{"compound": "tetragonal W2MoN3 (001)", "space_group": "P4mm", "system": "slab: large", "method": "DFT (r2SCAN)", "energy of oxygen adsorption with the regularized-restored SCAN (r²SCAN) functional [eV]": -0.87}